Computed values

Compound, Symmetry, Case, Method, Median free path (heat carriers) [nm], Median speed (heat carriers) [km/s], Median lifetime (heat carriers) [ps]
WMoSe3S, No. 187, at 300 K, r²SCAN+rVV10, 190, 2.8, 53
Cd2Si2AsP3, No. 5, at 300 K, r²SCAN, 370, 2.9, 110
SiSeS, No. 14, at 300 K, r²SCAN+rVV10, 21, 1.9, 11
Rb2AgVSe4, No. 70, at 300 K, r²SCAN+rVV10, 7.3, 1.3, 4.5
MgCdSn2P4, No. 82, at 300 K, r²SCAN+rVV10, 310, 2.3, 120
germanium(IV) selenide, No. 43, at 300 K, r²SCAN+rVV10, 4.1, 1.1, 4.0
SrMnSn, No. 129, at 600 K, r²SCAN, 14, 2.0, 6.8
Mg2ZnMnO4, No. 121, at 300 K, r²SCAN+U, 86, 3.8, 22
Ga2VMoO6, C2/c, at 600 K, r²SCAN+U, 38, 3.1, 9.0
Gd2Si2O7, P21/c, at 300 K, r²SCAN, 37, 2.8, 12
YRhTeO6, P-31c, at 300 K, r²SCAN, 56, 3.1, 16
Ca6ZrS8, No. 225, at 300 K, r²SCAN, 34, 3.0, 11
YScSi2O7, No. 5, at 600 K, r²SCAN, 16, 3.6, 3.7